Simulation summary

Au2Pd3Ba (P6/mmm, hexagonal); r2SCAN, intrinsic part, bands filled at 300 K; spin Hall conductivity (r2SCAN) 166 ħ/e S/cm; r2SCAN spin Hall conductivity with spin polarization parallel to the spin current 42 ħ/e S/cm